r2SCAN meta-GGA gives MgZnSiO₄ in C2/m (uniaxially strained by -3% along [010]) a unit cell dimension a of 10.50 Å, a b-axis length of 5.765 Å, a unit cell dimension c of 4.817 Å, a ρ_calc of 4.142 g cm⁻³, an average distance from each atom to its closest neighbor of 1.763 Å and a minimum distance from O to its nearest neighbors of 1.616 Å.
PBE+D3(BJ) predicts that an ultrathin sheet of Hf₂ZrSe₃Te₃ in Cm (thickness of 2 layers) has a cleavage energy of 0.46 J/m2.
r2SCAN meta-GGA gives Y₂NbReN₆ in Pc a total magnetic moment per atom of 0.00 μB per atom.
When FeNiPt2 (P4/mmm) is measured, the density is 15.39 g/cm³ (ferronickelplatinum). r²SCAN+rVV10 gives FeNiPt₂ in P4/mmm a ρ_calc of 15.66 g cm⁻³, a formation energy with respect to competing phases of -24 meV/atom, a crystal binding energy relative to isolated atoms of 5.82 eV atom⁻¹ and a density of states at the Fermi level of 0.54 per eV per atom.